Simulation summary

InI (space group Cmcm), on the r2SCAN+rVV10 structure by G0W0 from HSE06 -> calculated least direct gap 2.11 eV
YPd₂Al₃ (space group P6/mmm, No. 191) by r²SCAN -> formation energy -0.92 eV/atom
MgPd₂Ag (space group P4/mmm, No. 123), substitutional lithium impurity at the palladium site, 1/16 substitution by PBEsol -> substitution energy -0.08 eV
Hf2Zr3Al (space group Pmc21) by r²SCAN -> interband ε2 (3 eV) 16, interband ε2 (5 eV) 7.6
Cd₂Zn₃Se₅ (space group Cm, No. 8), substitutional iron impurity at the zinc site (site 1 of 2), 1/9 substitution by OFR2 -> net spin moment of the cell 4 μB, largest spin moment on one atom 3.337 μB
Ca₂TiO₄ (space group Pnma, No. 62), oxygen-site vacancy, growth environment most conducive to this defect, lattice site 4c (0.05, 0.25, 0.72) by r²SCAN with HSE06 band edges (remark: further charges may be stable) -> formation energy with Fermi level in mid gap 0.49 eV
MgTa₂N₄ (space group Cmcm, No. 63), (100) surface plane, terminated by 0.5 N (out of MgTa₂N₄), with MgTa₂N₃.₅ (out of MgTa₂N₄) and MgTa₂N₄ beneath by r²SCAN -> outer atoms move out from slab middle (N) -0.18 Å
Fe₂CoB₂ (space group Immm, No. 71) by r²SCAN -> permittivity at 633 nm (ε1) -2.3, permittivity at 633 nm (ε2) 21